Calculated properties

With r²SCAN+SOC, we obtain for electron transport in monoclinic Ag2Zn2TeO6 (No. 12) a highest power factor over relaxation time (300 K) of 2.8 ×10¹⁰ W/(m K² s), a highest power factor over relaxation time (600 K) of 7.8 ×10¹⁰ W/(m K² s) and a highest power factor over relaxation time (900 K) of 14 ×10¹⁰ W/(m K² s).
With HSE06+SOC, we obtain for electrons in CuZnGaSe3 (Cm) a highest power factor over relaxation time (300 K) of 1.4 ×10¹⁰ W/(m K² s), a highest power factor over relaxation time (600 K) of 6.3 ×10¹⁰ W/(m K² s) and a highest power factor over relaxation time (900 K) of 16 ×10¹⁰ W/(m K² s).